In$_5$IrSr (space group P4/mmm) | r2SCAN | unscreened plasma energy of free electrons: 4.83 eV | least unscreened plasma energy over polarisations: 4.53 eV | lowest plasmon: 11.76 eV | plasmonic quality −ε1/ε2 at 633 nm: 0.32 | sunlight absorbed by an opaque piece: 36 % | daylight through a 10 nm film: 21 %
Co2Pt3 (space group I4/mmm) | r2SCAN | unscreened plasma energy of free electrons: 6.69 eV | least unscreened plasma energy over polarisations: 5.22 eV | plasmonic quality −ε1/ε2 at 633 nm: 0.51 | sunlight absorbed by an opaque piece: 29 % | daylight through a 10 nm film: 16 % | width of hyperbolic range: 0.00 eV
CuRh$_2$Ti (space group P4/mmm) | r2SCAN | unscreened plasma energy of free electrons: 4.10 eV | least unscreened plasma energy over polarisations: 3.36 eV | lowest plasmon: 9.68 eV | sunlight absorbed by an opaque piece: 38 % | daylight through a 10 nm film: 8 % | width of hyperbolic range: 0.00 eV
ordered SrNi$_2$Ge$_{0.5}$Si$_{0.5}$ (space group P$\bar{3}$m1) | r2SCAN | unscreened plasma energy of free electrons: 5.39 eV | least unscreened plasma energy over polarisations: 1.51 eV | lowest plasmon: 12.46 eV | plasmonic quality −ε1/ε2 at 633 nm: 0.10 | sunlight absorbed by an opaque piece: 43 % | daylight through a 10 nm film: 38 %
InZn$_3$Ag$_4$Sr$_2$ (space group P$\bar{4}$m2) | r2SCAN | unscreened plasma energy of free electrons: 5.25 eV | least unscreened plasma energy over polarisations: 4.39 eV | lowest plasmon: 8.71 eV | plasmonic quality −ε1/ε2 at 633 nm: 1.9 | sunlight absorbed by an opaque piece: 21 % | daylight through a 10 nm film: 38 %
Li3Cu2Ge2 (space group R-3m) | r2SCAN | unscreened plasma energy of free electrons: 5.92 eV | least unscreened plasma energy over polarisations: 5.32 eV | lowest plasmon: 15.42 eV | plasmonic quality −ε1/ε2 at 633 nm: 0.96 | sunlight absorbed by an opaque piece: 35 % | daylight through a 10 nm film: 52 %
TiPd2Cu (space group I4/mmm) | r2SCAN | unscreened plasma energy of free electrons: 4.27 eV | least unscreened plasma energy over polarisations: 3.82 eV | lowest plasmon: 10.51 eV | sunlight absorbed by an opaque piece: 43 % | daylight through a 10 nm film: 17 % | width of hyperbolic range: 0.11 eV
AlAu$_2$Cu$_6$ (space group C2/m) | r2SCAN | unscreened plasma energy of free electrons: 7.26 eV | least unscreened plasma energy over polarisations: 6.72 eV | plasmonic quality −ε1/ε2 at 633 nm: 1.5 | sunlight absorbed by an opaque piece: 23 % | daylight through a 10 nm film: 37 % | width of hyperbolic range: 0.00 eV
ZnScY$_2$N (space group P4/mmm) | r2SCAN | unscreened plasma energy of free electrons: 2.15 eV | least unscreened plasma energy over polarisations: 2.01 eV | lowest plasmon: 12.12 eV | sunlight absorbed by an opaque piece: 54 % | daylight through a 10 nm film: 26 % | width of hyperbolic range: 0.00 eV
Nb$_3$Ta$_3$Ti (space group P2$_1$/m) | r2SCAN | unscreened plasma energy of free electrons: 5.06 eV | least unscreened plasma energy over polarisations: 4.69 eV | lowest plasmon: 13.86 eV | plasmonic quality −ε1/ε2 at 633 nm: 0.37 | sunlight absorbed by an opaque piece: 31 % | daylight through a 10 nm film: 33 %
Sc2PtIn (space group P4/mmm) | r2SCAN | unscreened plasma energy of free electrons: 4.73 eV | least unscreened plasma energy over polarisations: 4.57 eV | lowest plasmon: 11.85 eV | plasmonic quality −ε1/ε2 at 633 nm: 0.09 | sunlight absorbed by an opaque piece: 45 % | daylight through a 10 nm film: 34 %
Zn$_3$Zr$_3$Sc$_2$ (space group Immm) | r2SCAN | unscreened plasma energy of free electrons: 2.47 eV | least unscreened plasma energy over polarisations: 1.66 eV | lowest plasmon: 14.38 eV | sunlight absorbed by an opaque piece: 44 % | daylight through a 10 nm film: 20 % | width of hyperbolic range: 0.00 eV